Calculated properties

| compound | symmetry | case | theory | remark | result |
|---|---|---|---|---|---|
| CoMn2O6 | Cmce | - | r²SCAN+U+rVV10 shifted to the HSE06 gap | - | index of refraction along a at a wavelength of 589 nm 3.03; n (E ∥ b, λ = 589 nm) 2.98; refractive index at 589 nm for light polarized along c 2.34 |
| OsK2RbO4 | I-4m2 | - | DFT (r2SCAN) | has imaginary modes | min. phonon freq. (imag. as negative) -64 cm⁻¹; phonon cutoff frequency 863 cm⁻¹ |
| HgFr4Sb2 | R-3m | - | r²SCAN+rVV10 | - | number of electrons in occupied 5d states per Hg atom 9.9; Hg 5d-band center vs. VBM (occupied states) -7.18 eV; number of electrons in occupied 5s states per Sb atom 1.8; Sb 5s-band center vs. VBM (occupied states) -8.04 eV; number of electrons in occupied 5p states per Sb atom 4.5; Sb 5p-band center vs. VBM (occupied states) -0.80 eV |
| C6H5ON2Cl | P2_1/c | - | HSE06+D3 | - | theoretical smallest direct band-gap energy Eg,dir 5.01 eV; density 1.59 g/cm3; decomposition energy ΔEd (compound minus competing phases) 270 meV per atom |
| CoGaIO6 | P-31c | - | DFT (r2SCAN) | - | size of the Ga NMR quadrupolar coupling CQ 11.4 MHz; highest NQR transition frequency for Ga 5.72 MHz; I-site Vzz 1.76 ×10²¹ V/m²; η of the EFG at I 0.00; size of the I NMR quadrupolar coupling CQ 29.3 MHz; highest NQR transition frequency for I 8.79 MHz |
| GaCoDy3Se7 | P6_3 | - | DFT (r2SCAN) | - | root-mean-square displacement of dysprosium along the c axis at 298 K 0.099 Å; square root of the mean-square displacement (MSD) of Dy along an axis normal to c at 298 K 0.101 Å; root-mean-square displacement of cobalt along the c axis at 298 K 0.108 Å; square root of the mean-square displacement (MSD) of Co along an axis normal to c at 298 K 0.109 Å; root-mean-square displacement of gallium along the c axis at 298 K 0.085 Å; square root of the mean-square displacement (MSD) of Ga along an axis normal to c at 298 K 0.099 Å |
| Ni4Ti2ZrSb4 | I-42m | - | r²SCAN + SOC | - | valence-band spin splitting 0.00 meV; conduction-electron spin splitting 0.00 meV |
| MnVB3 | Cmcm | - | DFT (r2SCAN) | - | K0 264 GPa |
| Cu2Y6N | P2_1/c | - | DFT (r2SCAN) | - | interstitial electron count per f.u. 0.58 |
| CuNi4Y2Sb3 | P-4m2 | - | DFT (r2SCAN) | - | (ρλ)_max (worst transport axis) 34.0 ×10⁻¹⁶ Ω m² |
| SrB2O4 | P21/c | electrons | r²SCAN + SOC | - | maximum PF/τ at room temperature 11 ×10¹⁰ W/(m K² s); maximum PF/τ at 600 K 28 ×10¹⁰ W/(m K² s); maximum PF/τ at 900 K 43 ×10¹⁰ W/(m K² s) |
| HfIn2Se3 | P2_1/m | - | r²SCAN+rVV10 shifted to the HSE06 gap | - | n∞ 3.60; ion-clamped dielectric constant 13.0; n(589 nm) 4.36; long-wavelength Δn 0.305; birefringence at 589 nm 0.924; direct optical absorption onset E_onset at 1 μm⁻¹ 0.73 eV |